Computed values

wurtzite InSb (P63mc); r²SCAN+rVV10; principal EFG component Vzz at the In site: 0.46 ×10²¹ V/m²; EFG asymmetry parameter η at the In site: 0.00; In NQCC (absolute value): 8.61 MHz; highest NQR transition frequency for In: 1.43 MHz; principal EFG component Vzz at the Sb site: 1.43 ×10²¹ V/m²; EFG asymmetry parameter η at the Sb site: 0.00
triclinic Na3P3O9·6H2O (#2); r²SCAN+rVV10 shifted to the HSE06 gap; index of refraction at 589 nm for light polarized 16° from the c-axis: 1.47; refractive index n at 50° from [010] (λ = 589 nm): 1.47; refractive index n at 43° from [010] (λ = 589 nm): 1.48
orthorhombic Y2CuAu (#38); r²SCAN; elastic constant C11: 116 GPa; elastic constant C12: 59.4 GPa; elastic constant C13: 71.3 GPa; elastic constant C22: 95.6 GPa; elastic constant C23: 70.3 GPa; elastic constant C33: 113 GPa
monoclinic TlBiGeS4 (#14); r²SCAN+rVV10; principal EFG component Vzz at the Tl site: 5.32 ×10²¹ V/m²; EFG asymmetry parameter η at the Tl site: 0.62; principal EFG component Vzz at the Bi site: 11.8 ×10²¹ V/m²; EFG asymmetry parameter η at the Bi site: 0.37; Bi NQCC (absolute value): 120 MHz; highest NQR transition frequency for Bi: 19.8 MHz
triclinic C11H12O6 (#2); r²SCAN+rVV10; m*h (22° off [1−10]): 5.3 m_0; effective mass of holes at 20° to the a-axis: 7.4 m_0; hole effective mass at 6° from the normal to the ab plane: 18 m_0
gamma-PdCl2 (P21/c), holes; r²SCAN+SOC (remark: The undoped crystal's own electrons and holes change the coefficient by 10 μV/K or more up to 10¹⁸ per cm³ at 600 K and up to 10¹⁹ at 900 K, and the second set's often at heavier doping and lower temperature too. Those values, of which some even have their sign reversed, hang on the gap, and on giving electrons and holes the same relaxation time. r2SCAN usually makes a gap too narrow. HSE06 gives these bands a gap of 2.08 eV); maximum PF/τ at 300 K: 9.6 ×10¹⁰ W/(m K² s); maximum PF/τ at 600 K: 25 ×10¹⁰ W/(m K² s); maximum PF/τ at 900 K: 34 ×10¹⁰ W/(m K² s)
orthorhombic CsHgScSe3 (#63); r²SCAN+rVV10; E_above_hull: 40 meV per atom; cohesive energy: 3.63 eV atom⁻¹; calculated density: 5.86 g/cm³; SOC-corrected formation energy: -1.330 eV atom⁻¹
a-Al2O3, In atom occupying an Al site (In_Al), site-averaged, EF at the VBM, chemical potentials from tetragonal In and fcc Al; r²SCAN (remark: the same calculation in HSE06 failed its lab check; a learned potential made the glass); E_f (q = +1): 4.19 eV; E_f (q = 0): 4.09 eV; E_f (q = -1): 8.33 eV; E_f (q = -2): 11.51 eV
C11b Ti2Pd, W atom occupying a Pd lattice site (W_Pd), 11.1% W doping; DFT-LDA; density of states within about 0.4 eV of the Fermi energy: 0.879 states/eV per atom
enstatite (MgSiO3), N atom occupying an O lattice site (N_O), on the 8c site with fractional coordinates (0.17, 0.2, 0.72); r²SCAN with HSE06 band edges (remark: further charges may be stable); charge-state transition level (0/-) referenced to the VBM: 2.83 eV; charge-state transition level (0/-) under the CBM: 3.94 eV
NaIO2F2 (Cmcm), (111) surface, ending in half a plane of NaF2 over O, from the bulk band edges; HSE; surface electron affinity χ: 2.29 eV
tetragonal BiInO4(102) (#113); r²SCAN; surface energy σ: 1.30 J/m²